Calculated properties

1. ordered CaTe₀.₅Se₀.₅ in R-3m: r2SCAN+rVV10 conventional cell volume (hexagonal axes) 345.1 Å³, number of atoms in the cell 12
2. Sn2Si3C3 in Pm: r2SCAN+SOC cell volume 121.3 Å³, number of formula units Z 1, volume per atom 15.17 Å³
3. TiIn7 in Fm-3m: r2SCAN cell volume 753.2 Å³, number of atoms in the cell 32
4. Hf6AlInP2 in Amm2: r2SCAN unit cell volume 404.2 Å³, number of formula units Z 2, volume per atom 20.21 Å³
5. SrPbZr₂O₆ in P4/mmm: r2SCAN unit-cell volume (10 atoms) 143.3 Å³
6. CsSnBr₂Cl in P4/mmm: PBEsol cell volume V (5 atoms) 184.5 Å³
7. CaAgS₂ in P4/mmm: r2SCAN unit cell volume (Z = 1) 83.12 Å³, volume per atom 20.78 Å³
8. Ag2In in C2/c: r2SCAN unit cell volume (Z = 4) 226.8 Å³
9. Ca₅Ag₄Zn in P4/mmm: r2SCAN cell volume (10 atoms) 248.9 Å³, volume per atom 24.89 Å³
10. Ta₂Sn₂S₇Se in P3m1: LDA cell volume V 243.5 Å³, number of formula units Z 1, volume per atom 20.29 Å³
11. Ta2Hf5 in C2/m: SevenNet-0 (machine-learned potential) volume of the conventional unit cell 292.2 Å³, number of formula units Z 2
12. ordered Ge₀.₅Si₀.₅O₂ in P2₁: rigid-ion Morse (force field) unit cell volume (12 atoms) 211.5 Å³
13. Cd₃O₂S in Cc: r2SCAN unit cell volume (Z = 4) 451.0 Å³
14. SnO2 in P3121: LDA unit cell volume 133.5 Å³, number of atoms in the cell 9
15. wurtzite GaAs: PBE+D3(BJ) volume of the unit cell (Z = 2) 91.88 Å³
16. BeZn₄Te₅ in I-4: HSE06 conventional cell volume 549.7 Å³, number of formula units Z 2
17. GdLuO3 in Pnma: PBEsol unit cell volume (Z = 4) 270.4 Å³
18. YSc₂N in R-3m: r2SCAN unit cell volume (hexagonal axes) 237.2 Å³, number of formula units Z 3
19. Pd4Se3S5 in P3m1: HSE06+D3(BJ) unit-cell volume 203.9 Å³, number of atoms in the cell 12, volume per atom 16.99 Å³
20. ScCu₄Al in F-43m: HSE06 unit cell volume 337.1 Å³, number of atoms in the cell 24
21. Rb₃Co₂O₅ in Cm: r2SCAN+U volume of the unit cell 359.0 Å³, number of atoms in the cell 20
22. Pt₂S₃Te in Pm: r2SCAN+D3(BJ) conventional cell volume 120.8 Å³, number of formula units Z 1, volume per atom 20.13 Å³
23. WZr₃SeTe₇ in Pm: r2SCAN+rVV10 conventional cell volume 352.2 Å³, number of formula units Z 1
24. In₂Si₂O₇ in C2/m: LDA conventional cell volume 258.8 Å³, number of atoms in the cell 22
25. La4GaC in Cmc21: r2SCAN conventional cell volume 685.2 Å³, number of atoms in the cell 24, volume per atom 28.55 Å³
26. MgAl₂O₄ spinel in Fd-3m: SCAN unit-cell volume (Z = 8) 524.2 Å³
27. SrY₃V₄O₁₆ in P-4m2: r2SCAN volume of the unit cell 331.7 Å³, number of atoms in the cell 24, volume per atom 13.82 Å³
28. HgMg₄Se₄Te in Imm2: PBEsol conventional cell volume 560.1 Å³, number of formula units Z 2, volume per atom 28.00 Å³
29. HfO₂ in P4₂/nmc: PBE0 cell volume V (6 atoms) 66.36 Å³
30. Ti₃MoRu₄ in Pmmm: HSE06 cell volume 114.4 Å³, number of formula units Z 1
31. ZrNbSb in Fmmm: PBEsol volume of the unit cell 494.0 Å³, number of atoms in the cell 24
32. Mg₃Ag₄In in R-3m: PBEsol unit cell volume (hexagonal axes, Z = 3) 431.5 Å³, volume per atom 17.98 Å³